PBEsol run on In2AsSb in Pmc2_1 finished: bulk modulus B0 = 48 GPa